r2SCAN+rVV10 run on wurtzite MgTe finished: isochoric heat capacity (50 K) = 18.8 J/(mol K), isochoric heat capacity (100 K) = 32.2 J/(mol K), isochoric heat capacity (200 K) = 43.6 J/(mol K), isochoric heat capacity (298 K) = 46.8 J/(mol K), isochoric heat capacity (600 K) = 49.0 J/(mol K), isochoric heat capacity (1000 K) = 49.6 J/(mol K)
r²SCAN run on Au₂O₃ [Fdd2] finished: isochoric heat capacity (50 K) = 21.0 J/(mol K), isochoric heat capacity (100 K) = 43.5 J/(mol K), isochoric heat capacity (200 K) = 75.0 J/(mol K), isochoric heat capacity (298 K) = 95.0 J/(mol K), isochoric heat capacity (600 K) = 115.5 J/(mol K), isochoric heat capacity (1000 K) = 121.0 J/(mol K) [measured: heat capacity = 114.01 J/(mol K) (298 K)]
r²SCAN run on CaBi₂O₄ [C2/m] finished: isochoric heat capacity (50 K) = 37.1 J/(mol K), isochoric heat capacity (100 K) = 73.5 J/(mol K), isochoric heat capacity (200 K) = 125.3 J/(mol K), isochoric heat capacity (298 K) = 147.7 J/(mol K), isochoric heat capacity (600 K) = 167.3 J/(mol K), isochoric heat capacity (1000 K) = 171.5 J/(mol K) [measured: CaBi2O4 (C2/c): heat capacity = 151.3 J/(mol K) (298.15 K)]
r²SCAN run on PdPtS₂ [Pmna] finished: isochoric heat capacity (50 K) = 22.8 J/(mol K), isochoric heat capacity (100 K) = 46.4 J/(mol K), isochoric heat capacity (200 K) = 75.6 J/(mol K), isochoric heat capacity (298 K) = 87.2 J/(mol K), isochoric heat capacity (600 K) = 96.4 J/(mol K), isochoric heat capacity (1000 K) = 98.4 J/(mol K)
r2SCAN+rVV10 run on Ba₂ZnAs₂ [Ibam] finished: isochoric heat capacity (50 K) = 60.0 J/(mol K), isochoric heat capacity (100 K) = 99.5 J/(mol K), isochoric heat capacity (200 K) = 117.5 J/(mol K), isochoric heat capacity (298 K) = 121.5 J/(mol K), isochoric heat capacity (600 K) = 124.0 J/(mol K), isochoric heat capacity (1000 K) = 124.5 J/(mol K)
r²SCAN run on Li8CeO6 [R-3] finished: isochoric heat capacity (50 K) = 21 J/(mol K), isochoric heat capacity (100 K) = 86 J/(mol K), isochoric heat capacity (200 K) = 212 J/(mol K), isochoric heat capacity (298 K) = 279 J/(mol K), isochoric heat capacity (600 K) = 345 J/(mol K), isochoric heat capacity (1000 K) = 363 J/(mol K)
r²SCAN run on ZrTiN2 [R-3m] finished: isochoric heat capacity (50 K) = 6.8 J/(mol K), isochoric heat capacity (100 K) = 28.0 J/(mol K), isochoric heat capacity (200 K) = 60.0 J/(mol K), isochoric heat capacity (298 K) = 76.8 J/(mol K), isochoric heat capacity (600 K) = 93.2 J/(mol K), isochoric heat capacity (1000 K) = 97.2 J/(mol K)
r²SCAN run on BaAg(CO₃)₂ [C2/c] finished: isochoric heat capacity (50 K) = 48 J/(mol K), isochoric heat capacity (100 K) = 97 J/(mol K), isochoric heat capacity (200 K) = 140 J/(mol K), isochoric heat capacity (298 K) = 165 J/(mol K), isochoric heat capacity (600 K) = 210 J/(mol K), isochoric heat capacity (1000 K) = 232 J/(mol K)